{"formula": "KMg3Pt2", "sg": "P6/mmm", "xc": "r2SCAN+rVV10", "crystallographic density D_x [g/cc]": 6.04, "ΔE vs. competing phases [meV/atom]": 206, "atomization energy per atom [eV per atom]": 3.54, "electronic density of states at the Fermi level N(E_F) [per eV per atom]": 0.32}
{"formula": "GdAuSn", "sg": "F-43m", "xc": "r2SCAN meta-GGA", "crystallographic density D_x [g/cc]": 10.23, "atomization energy per atom [eV per atom]": 4.48}
{"formula": "MnOF", "sg": "P2_1/c", "xc": "r2SCAN+U", "crystallographic density D_x [g/cc]": 4.31, "ΔE vs. competing phases [meV/atom]": 58}
{"formula": "B2 MgPd", "case": "+1% biaxial strain in the (001) plane", "xc": "r2SCAN meta-GGA", "crystallographic density D_x [g/cc]": 6.976, "mean nearest-neighbor separation [Å]": 2.725, "shortest bond length from Pd to its first coordination sphere [Å]": 2.725, "longest Pd–neighbour distance in the first coordination sphere [Å]": 2.725, "ε_zz (z normal to the (001) plane) [%]": -3.068}
{"formula": "CoP2O6", "sg": "C2", "xc": "r2SCAN+U", "crystallographic density D_x [g/cc]": 3.06}
{"formula": "ThPt", "sg": "Pnma", "xc": "DFT (PBE)", "crystallographic density D_x [g/cc]": 14.36, "ΔE vs. competing phases [meV/atom]": 10, "atomization energy per atom [eV per atom]": 7.11, "electronic density of states at the Fermi level N(E_F) [per eV per atom]": 0.89}
{"formula": "ZrOsSi", "sg": "Pnma", "xc": "DFT (PBE)", "crystallographic density D_x [g/cc]": 10.49, "ΔE vs. competing phases [meV/atom]": 17, "atomization energy per atom [eV per atom]": 7.22, "electronic density of states at the Fermi level N(E_F) [per eV per atom]": 0.24}
{"formula": "KRuWO6", "sg": "P4/nmm", "xc": "r2SCAN meta-GGA", "crystallographic density D_x [g/cc]": 5.78, "ΔE vs. competing phases [meV/atom]": 79, "atomization energy per atom [eV per atom]": 5.36}
{"formula": "TaVN2", "sg": "Pmm2", "xc": "r2SCAN meta-GGA", "crystallographic density D_x [g/cc]": 11.10, "mean nearest-neighbor separation [Å]": 2.137, "lattice constant a [Å]": 2.776, "b [Å]": 2.857, "cell parameter along the c axis [Å]": 4.900, "mean V-site bond distance (CN = 6) [Å]": 2.133}
{"formula": "Nb2O5", "sg": "C2/m", "expt.": "Nb2O5 (phase not stated): density = 4.55 g/cm³, cohesive energy = 6.85 eV per atom (atomization enthalpy at 298 K, from measured heats, thermochemical cycle)", "xc": "r2SCAN meta-GGA", "crystallographic density D_x [g/cc]": 4.72, "ΔE vs. competing phases [meV/atom]": 31, "atomization energy per atom [eV per atom]": 6.72}
{"formula": "Cs2SnF6", "sg": "P-3m1", "xc": "r2SCAN+rVV10", "crystallographic density D_x [g/cc]": 4.96, "ΔE vs. competing phases [meV/atom]": -73, "atomization energy per atom [eV per atom]": 4.22}
{"formula": "P2O2Cl2F2", "sg": "P2_1/m", "xc": "r2SCAN+D4", "crystallographic density D_x [g/cc]": 2.17, "ΔE vs. competing phases [meV/atom]": 39}
{"formula": "SrMnAsF", "sg": "P4/nmm", "xc": "r2SCAN+rVV10", "crystallographic density D_x [g/cc]": 5.15, "ΔE vs. competing phases [meV/atom]": -64, "atomization energy per atom [eV per atom]": 4.58}
{"formula": "K2NiPdF6", "sg": "Fm-3m", "xc": "r2SCAN+U", "crystallographic density D_x [g/cc]": 4.19, "ΔE vs. competing phases [meV/atom]": 7}
{"formula": "K2CoAs2", "sg": "Amm2", "xc": "r2SCAN meta-GGA", "crystallographic density D_x [g/cc]": 3.59, "ΔE vs. competing phases [meV/atom]": 68, "atomization energy per atom [eV per atom]": 2.84}
{"formula": "AcAgO2", "sg": "P63/mmc", "xc": "r2SCAN meta-GGA", "crystallographic density D_x [g/cc]": 7.18, "ΔE vs. competing phases [meV/atom]": 47, "atomization energy per atom [eV per atom]": 5.34}
{"formula": "BaAl2Ge2", "sg": "I4/mmm", "xc": "r2SCAN meta-GGA", "crystallographic density D_x [g/cc]": 4.70, "ΔE vs. competing phases [meV/atom]": 11, "atomization energy per atom [eV per atom]": 3.88, "electronic density of states at the Fermi level N(E_F) [per eV per atom]": 0.19}
{"formula": "Rh2AlSi", "sg": "P4/mmm", "xc": "r2SCAN meta-GGA", "crystallographic density D_x [g/cc]": 8.27, "ΔE vs. competing phases [meV/atom]": 125, "atomization energy per atom [eV per atom]": 5.67, "electronic density of states at the Fermi level N(E_F) [per eV per atom]": 0.31}
{"formula": "LaAsS", "sg": "Pnma", "xc": "DFT (PBE)", "crystallographic density D_x [g/cc]": 5.66, "ΔE vs. competing phases [meV/atom]": -90, "atomization energy per atom [eV per atom]": 5.09, "electronic density of states at the Fermi level N(E_F) [per eV per atom]": 0.00}
{"formula": "VReO6", "sg": "I4", "xc": "r2SCAN meta-GGA", "crystallographic density D_x [g/cc]": 5.41, "ΔE vs. competing phases [meV/atom]": 36, "atomization energy per atom [eV per atom]": 5.63}
{"formula": "ThAuSi", "sg": "P-6m2", "xc": "r2SCAN meta-GGA", "crystallographic density D_x [g/cc]": 11.36, "ΔE vs. competing phases [meV/atom]": -27, "atomization energy per atom [eV per atom]": 5.53, "electronic density of states at the Fermi level N(E_F) [per eV per atom]": 0.764}
{"formula": "SrLaNi4P4", "sg": "Cmmm", "xc": "r2SCAN meta-GGA", "crystallographic density D_x [g/cc]": 5.93, "ΔE vs. competing phases [meV/atom]": 25, "atomization energy per atom [eV per atom]": 4.75, "electronic density of states at the Fermi level N(E_F) [per eV per atom]": 0.69}
{"formula": "Na3CrF6", "sg": "P2_1/c", "xc": "r2SCAN+U", "crystallographic density D_x [g/cc]": 3.22, "ΔE vs. competing phases [meV/atom]": -40}
{"formula": "K4Cu2Fe4O9", "sg": "C2", "xc": "r2SCAN meta-GGA", "crystallographic density D_x [g/cc]": 3.38, "atomization energy per atom [eV per atom]": 4.47}